| Crystal | Space group | Theory | Result | experiment |
|---|---|---|---|---|
| Cr1 Mn3 O24 P6 | R3 | r2SCAN+U | gap slope with pressure 15.7 meV/GPa; calculated gap slope with log volume -1.18 eV; calculated least direct gap slope with log volume -1.21 eV; log moment slope with log volume 0.39; hydrostatic bulk modulus 75.0 GPa | - |
| F18 P2 Sr1 Xe3 | C2/m | r2SCAN+rVV10 | gap slope with pressure -6.5 meV/GPa; calculated gap slope with log volume 0.14 eV; calculated least direct gap slope with log volume 0.02 eV; hydrostatic bulk modulus 21.2 GPa | - |
| Cu1 Hf1 S4 Y1 | Imma | DFT (r2SCAN) | gap slope with pressure -37.9 meV/GPa; calculated gap slope with log volume 2.82 eV; calculated least direct gap slope with log volume 2.82 eV; hydrostatic bulk modulus 74.3 GPa | - |
| Ce1 Mo2 O9 Sb1 | C2/c | r2SCAN+U | gap slope with pressure -124 meV/GPa; calculated gap slope with log volume 5.31 eV; calculated least direct gap slope with log volume 5.26 eV; log moment slope with log volume -0.05; hydrostatic bulk modulus 42.8 GPa | - |
| Ag2 Ca1 Se4 Si1 | I222 | r2SCAN+rVV10 | gap slope with pressure -75.2 meV/GPa; calculated gap slope with log volume 3.06 eV; calculated least direct gap slope with log volume 2.58 eV; hydrostatic bulk modulus 40.7 GPa | - |
| Ba1 O2 Pd1 | Cmcm | DFT (r2SCAN) | gap slope with pressure 6.8 meV/GPa; calculated gap slope with log volume -0.49 eV; calculated least direct gap slope with log volume -0.48 eV; hydrostatic bulk modulus 72.2 GPa | - |
| GdScO3 | R-3c | DFT (r2SCAN) | gap slope with pressure 13.6 meV/GPa; calculated gap slope with log volume -2.22 eV; calculated least direct gap slope with log volume -2.40 eV; log moment slope with log volume 0.01; hydrostatic bulk modulus 163 GPa | - |
| C4H11NO2 | P21/c | r2SCAN+rVV10 | gap slope with pressure 160 meV/GPa; calculated gap slope with log volume -2.10 eV; calculated least direct gap slope with log volume -2.10 eV; hydrostatic bulk modulus 13.2 GPa | - |
| Al2 S5 Zn2 | P21 | DFT (r2SCAN) | gap slope with pressure 60.0 meV/GPa; calculated gap slope with log volume -2.82 eV; calculated least direct gap slope with log volume -2.82 eV; hydrostatic bulk modulus 47.0 GPa | - |
| KNaPt(CN)4·3H2O | Cc | r2SCAN+rVV10 | gap slope with pressure -231 meV/GPa; calculated gap slope with log volume 5.92 eV; calculated least direct gap slope with log volume 5.91 eV; hydrostatic bulk modulus 25.7 GPa | - |
| As3 Cs1 O12 Sn2 | R-3c | DFT (r2SCAN) | gap slope with pressure 118 meV/GPa; calculated gap slope with log volume -11.4 eV; calculated least direct gap slope with log volume -11.4 eV; hydrostatic bulk modulus 96.5 GPa | - |
| Ge1 S1 | P212121 | DFT (r2SCAN) | gap slope with pressure -69.2 meV/GPa; calculated gap slope with log volume 1.48 eV; calculated least direct gap slope with log volume 1.87 eV; hydrostatic bulk modulus 21.4 GPa | Ge1 S1 (alpha-SnS type, Pnma): bulk modulus = 40.7 GPa |
| C20H18F4N2NiO6 | P-1 | r2SCAN+rVV10 | gap slope with pressure -53.2 meV/GPa; calculated gap slope with log volume 0.67 eV; calculated least direct gap slope with log volume 0.54 eV; hydrostatic bulk modulus 12.6 GPa | - |
| Ba2 La1 O6 Ru1 | R-3 | DFT (r2SCAN) | gap slope with pressure -4.8 meV/GPa; calculated gap slope with log volume 0.63 eV; calculated least direct gap slope with log volume 0.96 eV; log moment slope with log volume 0.11; hydrostatic bulk modulus 132 GPa | - |
| Ba1 Ca3 N12 O6 Si10 | P1 | DFT (r2SCAN) | gap slope with pressure 30.0 meV/GPa; calculated gap slope with log volume -4.29 eV; calculated least direct gap slope with log volume -6.85 eV; hydrostatic bulk modulus 143 GPa | - |
| Mg2Sc3VS8 | R-3m | DFT (r2SCAN) | gap slope with pressure -21.3 meV/GPa; calculated gap slope with log volume 1.65 eV; calculated least direct gap slope with log volume 1.15 eV; log moment slope with log volume 0.19; hydrostatic bulk modulus 77.4 GPa | - |